| Crystal | Symmetry | Method | Remark | Result |
|---|---|---|---|---|
| Heusler Co2TiSn | Fm-3m | PBE0 | - | cell volume V 225.1 Å³; number of formula units Z 4 |
| YBO2Se | No. 36 | r²SCAN | - | cell volume V 388.4 Å³; number of formula units Z 4 |
| Na2MgGeS4 | Pc | r2SCAN+rVV10 | - | cell volume V (Z = 2) 346.7 Å³; volume per atom 21.67 Å³ |
| RuBe | Cmcm | r²SCAN | - | cell volume V 84.32 Å³; number of atoms in the cell 8 |
| Co3Bi2P2 | C2/m | WC | - | cell volume V (28 atoms) 477.5 Å³ |
| silver metaniobate | No. 148 | MACE-MPA-0 (machine-learned potential) | - | cell volume V (hexagonal axes, 30 atoms) 427.6 Å³ |
| CaFeSi2O6 | No. 15 | GGA-PBE | - | cell volume V 459.2 Å³; number of atoms in the cell 40 |
| ordered Pb2ZnSe0.5Te2.5 | No. 156 | r²SCAN | doubtful: this method may have relaxed the cell to another structure than the given one | cell volume V 387.1 Å³; number of atoms in the cell 12 |